Crystal, Space group, Theory, Total spin moment [μB/formula unit]
L12 MnPt3, Pm-3m, r2SCAN+rVV10, 4.59